First-principles data

Task: estimate the r2SCAN+rVV10 shifted to the HSE06 gap result for KMnAuS2 (Cmme).
Answer: computed optical absorption onset relative to Eg 0.21 eV, photon energy at which the direct absorption coefficient reaches 10 μm⁻¹ 2.79 eV, absorption coefficient at 589 nm from direct transitions 0.00 per μm and ideal PCE at 0.5 μm absorber thickness (direct transitions only) 10.7 %

Task: estimate the r2SCAN+rVV10 shifted to the HSE06 gap result for rhombohedral thallium erbium yttrium sulfide Tl4ErY3S8 (R-3m, #166) (remark: 4f levels left out).
Answer: computed optical absorption onset relative to Eg 1.33 eV, photon energy at which the direct absorption coefficient reaches 10 μm⁻¹ 3.74 eV, absorption coefficient at 589 nm from direct transitions 0.00 per μm and ideal PCE at 0.5 μm absorber thickness (direct transitions only) 1.2 %

Task: estimate the r2SCAN shifted to the HSE06 gap result for orthorhombic potassium strontium osmium oxide K2SrOsO5 (Immm, #71).
Answer: computed optical absorption onset relative to Eg 0.32 eV, photon energy at which the direct absorption coefficient reaches 10 μm⁻¹ 2.31 eV, absorption coefficient at 589 nm from direct transitions 0.00 per μm and ideal PCE at 0.5 μm absorber thickness (direct transitions only) 16.5 %

Task: estimate the r2SCAN shifted to the HSE06 gap with spin–orbit coupling result for monoclinic ClPo (C2/m, #12).
Answer: computed optical absorption onset relative to Eg 0.13 eV, photon energy at which the direct absorption coefficient reaches 10 μm⁻¹ 1.37 eV, absorption coefficient at 589 nm from direct transitions 28 per μm and ideal PCE at 0.5 μm absorber thickness (direct transitions only) 27.3 %

Task: estimate the r2SCAN shifted to the HSE06 gap result for orthorhombic Cu2LaO7Ra2Tl (Pmm2, #25).
Answer: computed optical absorption onset relative to Eg 0.03 eV, photon energy at which the direct absorption coefficient reaches 10 μm⁻¹ 2.88 eV, absorption coefficient at 589 nm from direct transitions 0.00 per μm and ideal PCE at 0.5 μm absorber thickness (direct transitions only) 15.2 %

Task: estimate the r2SCAN shifted to the HSE06 gap result for orthorhombic Li2O6PoPt (Pnn2, #34).
Answer: computed optical absorption onset relative to Eg 0.26 eV, photon energy at which the direct absorption coefficient reaches 10 μm⁻¹ 2.25 eV, absorption coefficient at 589 nm from direct transitions 5.3 per μm and ideal PCE at 0.5 μm absorber thickness (direct transitions only) 20.7 %

Task: estimate the r2SCAN shifted to the HSE06 gap result for orthorhombic radium indium oxide Ra2In2O5 (Ima2, #46).
Answer: computed optical absorption onset relative to Eg 0.57 eV, photon energy at which the direct absorption coefficient reaches 10 μm⁻¹ 3.48 eV, absorption coefficient at 589 nm from direct transitions 0.00 per μm and ideal PCE at 0.5 μm absorber thickness (direct transitions only) 9.6 %

Task: estimate the r2SCAN shifted to the HSE06 gap with spin–orbit coupling result for TlBiCu2Cl6 (R-3).
Answer: computed optical absorption onset relative to Eg 0.07 eV, photon energy at which the direct absorption coefficient reaches 10 μm⁻¹ 2.69 eV, absorption coefficient at 589 nm from direct transitions 0.00 per μm and ideal PCE at 0.5 μm absorber thickness (direct transitions only) 11.3 %

Task: estimate the r2SCAN shifted to the HSE06 gap result for orthorhombic bismuth magnesium gallium sulfide BiMgGaS4 (Imma, #74).
Answer: computed optical absorption onset relative to Eg 1.39 eV, photon energy at which the direct absorption coefficient reaches 10 μm⁻¹ 2.50 eV, absorption coefficient at 589 nm from direct transitions 2.1 per μm and ideal PCE at 0.5 μm absorber thickness (direct transitions only) 4.0 %

Task: estimate the r2SCAN+U shifted to the HSE06 gap result for monoclinic barium titanium oxide BaTi6O12 (C2/m, #12).
Answer: computed optical absorption onset relative to Eg 0.03 eV, photon energy at which the direct absorption coefficient reaches 10 μm⁻¹ 1.34 eV and ideal PCE at 0.5 μm absorber thickness (direct transitions only) 30.6 %

Q: What does r2SCAN shifted to the HSE06 gap give for Ru2Ge3 (P-4c2)?
A: The computed optical absorption onset relative to Eg is 0.72 eV, the photon energy at which the direct absorption coefficient reaches 10 μm⁻¹ is 1.67 eV, the absorption coefficient at 589 nm from direct transitions is 57 per μm and the ideal PCE at 0.5 μm absorber thickness (direct transitions only) is 14.0 %.

Task: estimate the r2SCAN+rVV10 shifted to the HSE06 gap result for triclinic barium lanthanum gallium telluride Ba2LaGaTe5 (P-1, #2).
Answer: computed optical absorption onset relative to Eg 0.65 eV, photon energy at which the direct absorption coefficient reaches 10 μm⁻¹ 2.75 eV, absorption coefficient at 589 nm from direct transitions 0.28 per μm and ideal PCE at 0.5 μm absorber thickness (direct transitions only) 12.8 %

Task: estimate the r2SCAN+U shifted to the HSE06 gap result for orthorhombic cesium manganese oxide Cs2MnO4 (Pnma, #62).
Answer: computed optical absorption onset relative to Eg 0.12 eV, photon energy at which the direct absorption coefficient reaches 10 μm⁻¹ 3.77 eV, absorption coefficient at 589 nm from direct transitions 1.2 per μm and ideal PCE at 0.5 μm absorber thickness (direct transitions only) 8.0 %

Task: estimate the r2SCAN+U+rVV10 shifted to the HSE06 gap result for trigonal rubidium thallium nickel bromide RbTlNiBr6 (P312, #149).
Answer: computed optical absorption onset relative to Eg 0.20 eV, photon energy at which the direct absorption coefficient reaches 10 μm⁻¹ 3.08 eV, absorption coefficient at 589 nm from direct transitions 0.00 per μm and ideal PCE at 0.5 μm absorber thickness (direct transitions only) 7.2 %

Q: What does r2SCAN+rVV10 shifted to the HSE06 gap give for monoclinic potassium lithium mercury selenide KLiHgSe2 (C2/m, #12)?
A: The computed optical absorption onset relative to Eg is 0.03 eV, the photon energy at which the direct absorption coefficient reaches 10 μm⁻¹ is 2.38 eV, the absorption coefficient at 589 nm from direct transitions is 5.9 per μm and the ideal PCE at 0.5 μm absorber thickness (direct transitions only) is 28.8 %.

Task: estimate the r2SCAN+rVV10 shifted to the HSE06 gap result for tetragonal AgPS3 (P42/mnm, #136).
Answer: computed optical absorption onset relative to Eg 0.52 eV, photon energy at which the direct absorption coefficient reaches 10 μm⁻¹ 3.51 eV, absorption coefficient at 589 nm from direct transitions 0.00 per μm and ideal PCE at 0.5 μm absorber thickness (direct transitions only) 4.1 %

Q: What does r2SCAN+rVV10 shifted to the HSE06 gap give for monoclinic potassium lithium protactinium selenide K3LiPa2Se6 (C2/m, #12)?
A: The computed optical absorption onset relative to Eg is 0.00 eV, the photon energy at which the direct absorption coefficient reaches 10 μm⁻¹ is 4.33 eV, the absorption coefficient at 589 nm from direct transitions is 0.00 per μm and the ideal PCE at 0.5 μm absorber thickness (direct transitions only) is 10.3 %.

Q: What does r2SCAN+rVV10 shifted to the HSE06 gap give for monoclinic potassium lithium neptunium telluride K3LiNp2Te6 (C2/m, #12)?
A: The computed optical absorption onset relative to Eg is 0.06 eV, the photon energy at which the direct absorption coefficient reaches 10 μm⁻¹ is 2.07 eV, the absorption coefficient at 589 nm from direct transitions is 11 per μm and the ideal PCE at 0.5 μm absorber thickness (direct transitions only) is 27.6 %.

Task: estimate the r2SCAN+rVV10 shifted to the HSE06 gap result for Rb2TiSeS2 (P-1).
Answer: computed optical absorption onset relative to Eg 0.09 eV, photon energy at which the direct absorption coefficient reaches 10 μm⁻¹ 3.29 eV, absorption coefficient at 589 nm from direct transitions 0.00 per μm and ideal PCE at 0.5 μm absorber thickness (direct transitions only) 11.9 %

Task: estimate the r2SCAN+U shifted to the HSE06 gap result for monoclinic calcium molybdenum oxide Ca3Mo2O7 (Cc, #9).
Answer: computed optical absorption onset relative to Eg 0.18 eV, photon energy at which the direct absorption coefficient reaches 10 μm⁻¹ 1.97 eV and ideal PCE at 0.5 μm absorber thickness (direct transitions only) 19.7 %

Q: What does r2SCAN+rVV10 shifted to the HSE06 gap give for CsLa2AgSe4 (Cmcm)?
A: The computed optical absorption onset relative to Eg is 0.92 eV, the photon energy at which the direct absorption coefficient reaches 10 μm⁻¹ is 3.25 eV, the absorption coefficient at 589 nm from direct transitions is 0.00 per μm and the ideal PCE at 0.5 μm absorber thickness (direct transitions only) is 9.3 %.

Task: estimate the r2SCAN+rVV10 shifted to the HSE06 gap result for hexagonal MoSe3TeW (P-6m2, #187).
Answer: computed optical absorption onset relative to Eg 0.66 eV, photon energy at which the direct absorption coefficient reaches 10 μm⁻¹ 1.78 eV, absorption coefficient at 589 nm from direct transitions 20 per μm and ideal PCE at 0.5 μm absorber thickness (direct transitions only) 15.2 %

Task: estimate the r2SCAN shifted to the HSE06 gap result for monoclinic sodium manganese vanadium selenide Na2Mn2VSe4 (C2/m, #12).
Answer: computed optical absorption onset relative to Eg 0.09 eV, photon energy at which the direct absorption coefficient reaches 10 μm⁻¹ 3.19 eV, absorption coefficient at 589 nm from direct transitions 0.00 per μm and ideal PCE at 0.5 μm absorber thickness (direct transitions only) 8.9 %

Q: What does r2SCAN+rVV10 shifted to the HSE06 gap give for orthorhombic cesium sodium gadolinium phosphide Cs2NaGdP2 (Ibam, #72)?
A: The computed optical absorption onset relative to Eg is 0.41 eV, the photon energy at which the direct absorption coefficient reaches 10 μm⁻¹ is 2.45 eV, the absorption coefficient at 589 nm from direct transitions is 0.36 per μm and the ideal PCE at 0.5 μm absorber thickness (direct transitions only) is 15.8 %.

Q: What does r2SCAN+rVV10 shifted to the HSE06 gap give for triclinic AgS5Se (P-1, #2)?
A: The computed optical absorption onset relative to Eg is 0.01 eV, the photon energy at which the direct absorption coefficient reaches 10 μm⁻¹ is 1.02 eV, the absorption coefficient at 589 nm from direct transitions is 8.1 per μm and the ideal PCE at 0.5 μm absorber thickness (direct transitions only) is 30.3 %.

Q: What does r2SCAN shifted to the HSE06 gap with spin–orbit coupling give for RbTl2I3 (I4/mmm)?
A: The computed optical absorption onset relative to Eg is 0.00 eV, the photon energy at which the direct absorption coefficient reaches 10 μm⁻¹ is 3.19 eV, the absorption coefficient at 589 nm from direct transitions is 0.00 per μm and the ideal PCE at 0.5 μm absorber thickness (direct transitions only) is 8.1 %.

Q: What does r2SCAN+rVV10 shifted to the HSE06 gap give for trigonal cesium copper cadmium chloride CsCuCdCl6 (P312, #149)?
A: The computed optical absorption onset relative to Eg is 0.07 eV, the photon energy at which the direct absorption coefficient reaches 10 μm⁻¹ is 1.97 eV, the absorption coefficient at 589 nm from direct transitions is 3.4 per μm and the ideal PCE at 0.5 μm absorber thickness (direct transitions only) is 24.3 %.

Q: What does r2SCAN+U shifted to the HSE06 gap give for monoclinic strontium yttrium tungsten oxide Sr2YWO6 (C2/m, #12)?
A: The computed optical absorption onset relative to Eg is 1.55 eV, the photon energy at which the direct absorption coefficient reaches 10 μm⁻¹ is 2.86 eV, the absorption coefficient at 589 nm from direct transitions is 0.29 per μm and the ideal PCE at 0.5 μm absorber thickness (direct transitions only) is 7.8 %.

Task: estimate the r2SCAN shifted to the HSE06 gap with spin–orbit coupling result for monoclinic lithium lead selenide Li2Pb3Se4 (C2/m, #12).
Answer: computed optical absorption onset relative to Eg 0.13 eV, photon energy at which the direct absorption coefficient reaches 10 μm⁻¹ 1.61 eV, absorption coefficient at 589 nm from direct transitions 27 per μm and ideal PCE at 0.5 μm absorber thickness (direct transitions only) 30.0 %

Q: What does r2SCAN shifted to the HSE06 gap give for monoclinic francium americium oxide Fr5AmO6 (C2/m, #12)?
A: The computed optical absorption onset relative to Eg is 0.17 eV, the photon energy at which the direct absorption coefficient reaches 10 μm⁻¹ is 2.91 eV, the absorption coefficient at 589 nm from direct transitions is 3.4 per μm and the ideal PCE at 0.5 μm absorber thickness (direct transitions only) is 9.0 %.

Task: estimate the r2SCAN+rVV10 shifted to the HSE06 gap result for Mg2HgCdSe4 (I-42m).
Answer: computed optical absorption onset relative to Eg 0.03 eV, photon energy at which the direct absorption coefficient reaches 10 μm⁻¹ 3.16 eV, absorption coefficient at 589 nm from direct transitions 1.9 per μm and ideal PCE at 0.5 μm absorber thickness (direct transitions only) 21.6 %

Task: estimate the r2SCAN shifted to the HSE06 gap result for hexagonal bismuth copper oxide BiCuO2 (P63/mmc, #194).
Answer: computed optical absorption onset relative to Eg 1.21 eV, photon energy at which the direct absorption coefficient reaches 10 μm⁻¹ 3.35 eV, absorption coefficient at 589 nm from direct transitions 0.00 per μm and ideal PCE at 0.5 μm absorber thickness (direct transitions only) 4.0 %